Calculated properties

Task: estimate the HSE06+SOC result for electron carriers in Mo$_{2}$WTe$_{4}$Se$_{2}$ (space group P3m1, #156).
Answer: Seebeck coefficient at 600 K (doping 1e+18 per cm³) -508 μV/K, Seebeck coefficient at 600 K (doping 1e+19 per cm³) -314 μV/K, Seebeck coefficient at 600 K (doping 1e+20 per cm³) -123 μV/K and Seebeck coefficient at 600 K (doping 1e+21 per cm³) -55 μV/K